With r²SCAN, we obtain for Nb3Fe8Ga in R3m a unit cell volume (hexagonal axes, 36 atoms) of 479.5 Å³.

Calculations on VMoO2 in R-3m with HSE06 yield a unit cell volume (hexagonal axes, Z = 3) of 123.6 Å³.

Calculations on Nb2Te3 in C2/m with r²SCAN+rVV10 yield a unit cell volume (20 atoms) of 495.4 Å³.

Calculations on HfNi4S4 in I-42m with HSE06 yield a unit cell volume (18 atoms) of 295.7 Å³.

Calculations on 3R-CaSi2 with PET-OMat-S (machine-learned potential) yield a unit cell volume (hexagonal axes, Z = 3) of 203.8 Å³.

With LDA, we obtain for ScAlP2 in P3m1 a unit cell volume (Z = 1) of 89.52 Å³.

Calculations on NaCrSi2O6 in C2/c with r²SCAN+D3 yield a unit cell volume (Z = 4) of 415.2 Å³ and a volume per atom of 10.38 Å³.

With r²SCAN, we obtain for cubic Laves phase CaNi2 a unit cell volume (Z = 8) of 361.3 Å³.

With PET-OMAD-S (machine-learned potential), we obtain for AlGa3P2As2 in P-1 a unit cell volume (16 atoms) of 347.6 Å³.

With GGA-PBE, we obtain for Sn in Fm-3m a unit cell volume (4 atoms) of 111.1 Å³ and a volume per atom of 27.78 Å³.

With GGA-PBE, we obtain for Sr2Zr2Bi3Cl3 in Amm2 a unit cell volume (20 atoms) of 665.6 Å³.

With HISS, we obtain for CaSn3Se4 in Pm-3m a unit cell volume of 214.9 Å³, a number of atoms in the cell of 8 and a volume per atom of 26.87 Å³.

Calculations on GeSe2 in C2/m with r²SCAN+rVV10 yield a unit cell volume of 973.8 Å³ and a number of atoms in the cell of 36.

With r²SCAN, we obtain for TiVSn in P-3m1 a unit cell volume of 105.6 Å³, a number of formula units Z of 2 and a volume per atom of 17.60 Å³.

With GGA-PBE, we obtain for Mo2Rh2Cu in I4mm a unit cell volume of 143.1 Å³, a number of atoms in the cell of 10 and a volume per atom of 14.31 Å³.

Calculations on Ag2HgGeTe4 in I-4 with r²SCAN yield a unit cell volume of 517.0 Å³ and a number of formula units Z of 2.

With GGA-PBE, we obtain for LiFeS2 in I-42d a unit cell volume (16 atoms) of 313.8 Å³ and a volume per atom of 19.61 Å³.

With GGA-PBE, we obtain for V2Ti2CN in Pm a unit cell volume (6 atoms) of 70.26 Å³.

Calculations on BaC2N2Se2 in C2/c with GGA-PBEsol yield a unit cell volume of 632.4 Å³ and a number of formula units Z of 4.

Calculations on As2O3 in Pnma with rVV10 yield a unit cell volume of 283.7 Å³ and a number of atoms in the cell of 20.

With r²SCANh, we obtain for LiMnO2 in P21/c a unit cell volume of 141.3 Å³ and a number of formula units Z of 4.

With LDA, we obtain for Ba2HFI2 in P-4m2 a unit cell volume of 158.1 Å³ and a number of formula units Z of 1.

With PET-OMAD-S (machine-learned potential), we obtain for Ga3Al2P4Sb in Imm2 a unit cell volume of 434.9 Å³, a number of formula units Z of 2 and a volume per atom of 21.74 Å³.

With r²SCAN, we obtain for ZrTi3Co2 in Cmcm a unit cell volume of 375.4 Å³, a number of atoms in the cell of 24 and a volume per atom of 15.64 Å³.

Calculations on Sr2PdPtGe6 in Amm2 with PET-OMAD-S (machine-learned potential) yield a unit cell volume of 403.9 Å³ and a number of formula units Z of 2.

With PET-OMat-S (machine-learned potential), we obtain for clinoenstatite (MgSiO3) a unit cell volume (40 atoms) of 432.3 Å³.

With GGA-PBE, we obtain for Ti2MoB6 in P6/mmm a unit cell volume (9 atoms) of 77.49 Å³.

With HSE06+D3(BJ), we obtain for TiNBr in R-3m a unit cell volume (hexagonal axes) of 276.8 Å³, a number of formula units Z of 6 and a volume per atom of 15.38 Å³.

With GGA-PBE, we obtain for Ru3Sb2TeS3 in Pc a unit cell volume (Z = 2) of 344.7 Å³ and a volume per atom of 19.15 Å³.

With HSE06+D3, we obtain for CdGa2SnP4 in Pc a unit cell volume of 350.7 Å³, a number of formula units Z of 2 and a volume per atom of 21.92 Å³.

Calculations on Mg2Pd2Al in Immm with optB88-vdW yield a unit cell volume (10 atoms) of 179.4 Å³.

With GGA-PBEsol, we obtain for Ba2BiSbO6 in C2/m a unit cell volume of 311.0 Å³ and a number of atoms in the cell of 20.